Free holes in Ag3PO4 in Pmn2_1, no. 31 was studied in HSE06 + SOC, where its Seebeck coefficient at 300 K (doping 1e+18 per cm³) equals 740 μV/K, its Seebeck coefficient at 300 K (doping 1e+19 per cm³) equals 542 μV/K, its Seebeck coefficient at 300 K (doping 1e+20 per cm³) equals 345 μV/K and its Seebeck coefficient at 300 K (doping 1e+21 per cm³) equals 155 μV/K.
Na2AgAl4Si2 in P4/nmm (spin-orbit: if heavy) was studied in DFT (r2SCAN), where its resistivity at 300 K of a square wire 8 nm wide in r2SCAN, with any correction for spin-orbit coupling equals 38.6 μΩ cm.
α-MnMoO4-type CrVO4 in C2/m, no. 12 was studied in PBEsol+SOC, where its largest spin moment on one atom equals 2.660 μB and its largest orbital moment on one atom, in size equals 0.039 μB. In experiments on CrVO4 (Cmcm), the ordered moment is 2.1 μB (for Cr, 4.2 K).
Within r2SCAN+U+rVV10, Al2VBr8 in C2/c, no. 15 is found to have an electron density of states mass of 11 m_e, an effective density of conduction states at 300 K of 9e+20 per cm³, a distance to the next conduction band of its spin of 0.00 eV, a hole mass of 44 m_e, a hole density of states mass of 16 m_e and an effective density of valence states at 300 K of 1.7e+21 per cm³.
Cs2MnSnTe4 in Fddd, no. 70 was studied in r2SCAN+rVV10, where its gap slope with pressure equals -157 meV/GPa, its calculated gap slope with log volume equals 2.09 eV, its calculated least direct gap slope with log volume equals 1.81 eV, its log moment slope with log volume equals 0.02 and its hydrostatic bulk modulus equals 13.2 GPa.
A fluorine substitutional on oxygen in CdPtGeO5 in C2/c, no. 15 (Wyckoff 4e, x = 0, y = 0.09, z = 0.25) was studied in r2SCAN with HSE06 band edges, where its transition level above valence band (+1/0) equals 1.75 eV, its transition level below conduction band (+1/0) equals 0.61 eV, its transition level above valence band (0/-1) equals 1.83 eV and its transition level below conduction band (0/-1) equals 0.53 eV.
Ba4Bi2O9 in P-1, no. 2 was studied in DFT (r2SCAN), where its shear modulus equals 26.4 GPa, its Young's modulus equals 70.5 GPa, its Poisson ratio equals 0.34, its density equals 7.02 g/cm³, its hydrostatic bulk modulus equals 63.7 GPa and its universal anisotropy index equals 2.1.
Within RPA@r2SCAN, HfVSi2C4 in P3m1 is found to have a formation energy of -0.05 eV per atom.
AgCr4SnSe8 in F-43m, no. 216 (T/K = 300) was studied in DFT (r2SCAN), where its frequency below which heat is carried (50%) equals 36 cm-1 and its frequency below which heat is carried (90%) equals 101 cm-1.
Sc2RhIn8 in P4/mmm, no. 123 was studied in DFT (r2SCAN), where its states at the Fermi level per eV per atom of its element (Sc 3d) equals 0.58, its states at the Fermi level per eV per atom of its element (Rh 4d) equals 0.38, its states at the Fermi level per eV per atom of its element (In 5s) equals 0.069 and its states at the Fermi level per eV per atom of its element (In 5p) equals 0.20.
Mg2ZrZn6 in P6/mmm, no. 191 was studied in vdW-DF, where its volume equals 17.3 Å³ per atom.
Within r2SCAN with HSE06 band edges, a magnesium substitutional on gallium in AgZnGaS3 in Cm, no. 8 (defect formation energy minimized over growth conditions) (remark: further charges may be stable) is found to have a formation energy with Fermi level in mid gap of -0.02 eV.
Within r2SCAN+rVV10, RbCaAs in P4/nmm is found to have a density of 3.23 g/cm³, an energy above competing phases of -90 meV/atom and a cohesive energy of 3.08 eV/atom.
AgAu9In2 in P4/mmm, no. 123 was studied in DFT (r2SCAN), where its states at Fermi level with spin-orbit coupling equals 0.29 per eV per atom.
Within HSE06 + SOC, marcasite-type RuP2 in Pnnm, no. 58 is found to have a undoped Seebeck coefficient with scattering by density of states (600 K) of 310 μV/K and a undoped Seebeck coefficient with scattering by density of states (900 K) of 139 μV/K.
Zr6AuSb2 in P-62m was studied in DFT (r2SCAN), where its interband ε2 (0.5 eV) equals 44, its interband ε2 (0.75 eV) equals 34, its interband ε2 (1 eV) equals 32, its interband ε2 (1.25 eV) equals 32, its interband ε2 (1.5 eV) equals 31 and its interband ε2 (2 eV) equals 21.
β-Cu3V2O8 was studied in DFT (r2SCAN), where its highest phonon frequency equals 932 cm-1, its highest longitudinal phonon frequency at gamma equals 932 cm-1, its mean phonon frequency equals 379 cm-1, its Debye temperature of the mean phonon frequency equals 727 K, its widest phonon gap equals 150 cm-1 and its zero point energy equals 70.5 meV/atom.
Hf2TiPd4As4 in Pm, no. 6 was studied in DFT (r2SCAN), where its states at the Fermi level equals 0.12 per eV per atom.
Within DFT (r2SCAN), CoNi2Ir8 in C2/m, no. 12 is found to have a states at the Fermi level per eV per atom of its element (Co 3d) of 0.97, a states at the Fermi level per eV per atom of its element (Ni 3d) of 1.07 and a states at the Fermi level per eV per atom of its element (Ir 5d) of 0.83.
Ir3Pt in R-3m, no. 166 was studied in vdW-DF3-opt2, where its net magnetic moment equals 0.00 μB per atom.
Sc4Ir7Si6 in Im-3m was studied in DFT (r2SCAN), where its plasma energy equals 2.7 eV, its root mean square Fermi speed equals 0.34 ×10⁶ m/s, its states of both spins at Fermi level equals 0.36 per eV per atom, its electron phonon coupling lambda equals 0.28, its transport electron phonon coupling equals 0.29 and its phonon energy below which half of the transport coupling lies equals 19 meV.
Within r2SCAN + SOC, electrons as charge carriers in Zr2TiSnO8 in P2, no. 3 is found to have a Seebeck coefficient at 900 K (doping 1e+18 per cm³) of -797 μV/K, a Seebeck coefficient at 900 K (doping 1e+19 per cm³) of -598 μV/K, a Seebeck coefficient at 900 K (doping 1e+20 per cm³) of -400 μV/K and a Seebeck coefficient at 900 K (doping 1e+21 per cm³) of -200 μV/K.
Y8CN3 in R-3m was studied in r2SCAN+rVV10, where its plasma frequency equals 1.90 eV, its rms Fermi velocity equals 2.45 ×10⁵ m/s, its resistivity times mean free path equals 36.2 ×10⁻¹⁶ Ω m², its lowest plasma frequency equals 0.53 eV, its highest plasma frequency equals 2.30 eV and its resistivity times mean free path along best axis equals 24.9 ×10⁻¹⁶ Ω m².
Within DFT (r2SCAN), La2AgAl2 in C2/m, no. 12 is found to have a field gradient Vzz (Ag) of 5.07 ×10²¹ V/m² and a field gradient's asymmetry (Ag) of 0.67.